Simulation summary

intermetallic Co2Pt2NiAl5 (No. 38) (+2.4% axial strain in the [010] direction) was studied in PBEsol+DMFT, where its Sommerfeld coefficient equals 14.33 mJ/(mol K²).
intermetallic In5Pb3 (No. 123) was studied in DFT (r2SCAN), where its cohesive energy (E_coh) equals 2.55 eV atom⁻¹, its DOS at the Fermi level equals 0.51 per eV per atom, its unrenormalised electronic heat capacity coefficient equals 9.52 mJ/(mol K²), its density equals 8.81 g/cm³ and its DFT+SOC formation energy equals 0.008 eV atom⁻¹.
intermetallic Sc4FePt3 (No. 123) was studied in DFT (r2SCAN), where its energy above the hull (EAH) equals 78 meV/atom, its cohesive energy (E_coh) equals 5.70 eV atom⁻¹, its DOS at the Fermi level equals 0.68 per eV per atom, its unrenormalised electronic heat capacity coefficient equals 12.88 mJ/(mol K²), its density equals 9.80 g/cm³ and its DFT+SOC formation energy equals -0.957 eV atom⁻¹.
Within PBEsol+DMFT, the nickel germanide Ni7Ge (No. 225) is found to have a Sommerfeld coefficient of 84.40 mJ/(mol K²).
Within r²SCAN, quasi-harmonic to first order, at constant pressure, with the electrons' part, if any, BeMoO4 (P3121) is found to have a CP (r²SCAN, T = 300 K) of 100.2 J/(mol K).
Within DFT (r2SCAN), the silver manganese tin sulfide Ag2MnSnS4 (No. 121) is found to have a phonon entropy at 50 K of 58.4 J/(mol K), a phonon entropy at 100 K of 124.8 J/(mol K), a phonon entropy at 200 K of 226.4 J/(mol K), a phonon entropy at 298 K of 297.6 J/(mol K), a phonon entropy at 600 K of 431.2 J/(mol K) and a phonon entropy at 1000 K of 532.0 J/(mol K).
the cadmium lead telluride CdPbTe2 (No. 166) was studied in PET-OMAD-S (machine-learned potential), where its absolute entropy at 298.15 K equals 211.00 J/(mol K).
Within PBEsol+DMFT, intermetallic Ir3Co4 (No. 71) is found to have a Sommerfeld coefficient of 53.298 mJ/(mol K²).